{"compound": "Hf₆PdRh₅", "space_group": "No. 71", "method": "r²SCAN", "R(450 nm) [%]": 29, "R(550 nm) [%]": 41, "R(633 nm) [%]": 60, "R(650 nm) [%]": 61}
{"compound": "Ti4Al2Bi", "space_group": "P4/nmm", "method": "r²SCAN", "surface energy of the most stable facet and termination [J m⁻²]": 0.53, "Φ (lowest-energy face, lowest-energy termination) [eV]": 4.05}
{"compound": "Cr₂K₂O₈Pb", "space_group": "No. 166", "method": "r2SCAN shifted to the HSE06 gap", "threshold energy for direct absorption of 1 per micrometer [eV]": 3.70, "theoretical optical absorption onset relative to Eg [eV]": 0.08, "threshold energy for direct absorption of 10 per micrometer [eV]": 3.84, "coefficient of direct absorption for 589 nm light [per μm]": 0.00, "ideal solar cell efficiency for a 0.5 μm thick absorber with direct absorption only [%]": 0.5}
{"compound": "BCl₂CsO₃Zn₂", "space_group": "No. 155", "system": "free holes", "method": "HSE06 + SOC", "Seebeck coefficient at 600 K and a carrier concentration of 1e+18 cm⁻³ [μV K⁻¹]": 729, "Seebeck coefficient at 600 K and a carrier concentration of 1e+19 cm⁻³ [μV K⁻¹]": 530, "Seebeck coefficient at 600 K and a carrier concentration of 1e+20 cm⁻³ [μV K⁻¹]": 332, "Seebeck coefficient at 600 K and a carrier concentration of 1e+21 cm⁻³ [μV K⁻¹]": 136}
{"compound": "Rb2CdGeSe4", "space_group": "I-4", "system": "+3% shear strain between [100] and [001]", "method": "r2SCAN0", "theoretical band gap [eV]": 3.4}
{"compound": "Nb2S5", "space_group": "Pmma", "method": "r²SCAN", "mean atomic volume [Å3/atom]": 23}
{"compound": "α-Bi₂O₅Se", "space_group": "No. 39", "method": "r2SCAN+rVV10", "convex hull distance ΔE_hull [meV atom⁻¹]": 0.0, "cohesive energy (E_coh) [eV per atom]": 4.01, "crystallographic density Dx [g/cm3]": 7.61, "formation energy with SOC [eV per atom]": -1.140, "measured": "formation enthalpy = -959.49 kJ/mol (298.15 K, solution reaction calorimetry)"}
{"compound": "GaNi₂Ta₂", "space_group": "No. 65", "method": "r²SCAN", "first-neighbor distance r(Ni–Ga) [angstrom]": 2.44, "minimum Ni–Ni interatomic distance [angstrom]": 2.44, "first-neighbor distance r(Ta–Ni) [angstrom]": 2.64}